Calculated properties

At the r2SCAN level, tetragonal Nb5Ga2Sb in I4/mcm shows an absorption of a small sphere in water (400 to 700 nm) of 12 μm²/μm³ and an absorption of a small sphere in water (700 to 1350 nm) of 5.0 μm²/μm³. At the r2SCAN level, orthorhombic CrFe2Zn in Cmm2 shows a mean Bader basin volume (Cr) of 11.6 Å³, a mean Bader basin volume (Fe) of 11.8 Å³ and a mean Bader basin volume (Zn) of 12.7 Å³. At the r2SCAN level, tetragonal calcium hexafluoroarsenate in P-4m2 shows a refractive indices for light polarised (across c) of 1.392 and a refractive indices for light polarised (along c) of 1.389. At the r2SCAN level, rhombohedral Sc8OSe4S3 in R-3m shows a colour CIELAB (L*) of 74, a colour CIELAB (a*) of -1, a colour CIELAB (b*) of 28 and a colour CIELAB (C*) of 28. At the r2SCAN+U level, the (201) surface of Ca4Mn2O7 in Cmce (ending in CaO over 2 O, Ca, Mn and O) shows an empty surface states below conduction bottom of 0.13 eV and a tensile surface stress averaged over directions of 0.9 N/m. According to r2SCAN+U, Ag4Ni3Sb2O10 in C2/m has a rms displacement at 298 K (Ag, a) of 0.116 Å, a rms displacement at 298 K (Ag, b) of 0.120 Å, a rms displacement at 298 K (Ag, c) of 0.094 Å, a rms displacement at 298 K (Ni, a) of 0.067 Å, a rms displacement at 298 K (Ni, b) of 0.069 Å and a rms displacement at 298 K (Ni, c) of 0.095 Å. According to r2SCAN+D4, alpha-arsenic telluride in C2/m has a magnetic moment of 0.00 μB/atom. At the r2SCAN level, rhombohedral cesium hexabromoniobate(V) in R-3m (remark: doubtful) shows a hole mass (harmonic mean over directions) of 1.856 m_e. According to r2SCAN+rVV10 shifted to the HSE06 gap, chalcopyrite CdSiSb2 has a refractive index at long wavelengths of 3.69, an electronic permittivity of 13.6, a refractive index at 589 nm of 4.71, a birefringence at long wavelengths of 0.026, a birefringence at 589 nm of 0.820 and an onset of direct absorption at 1 per μm of 1.17 eV. According to LDA, monoclinic Mo3SSe4Te in Cm (-3.6% biaxial strain in the (100) plane, other dimensions held) has an energy relative to the unstrained cell of 31.71 meV/atom and a mean in-plane stress, positive in tension of -7.690 GPa. At the r2SCAN level, tetragonal SrCuSeF in P4/nmm shows an onset of strong absorption (10 per μm) of 3.008 eV, a reflectance at 589 nm of 20.31 %, a refractive index at 589 nm of 2.637, an extinction coefficient at 589 nm of 0.096, a refractive index at 193 nm of 2.784 and an extinction coefficient at 193 nm of 1.063. According to r2SCAN, rhombohedral PZT 50/50 in R3m (remark: signs depend on the cell's orientation) has a Pockels coefficient (r33) of 15.9 pm/V, a Pockels coefficient (r51) of 12.6 pm/V, a Pockels coefficient (r22) of -9.15 pm/V and a Pockels coefficient (r13) of 5.54 pm/V.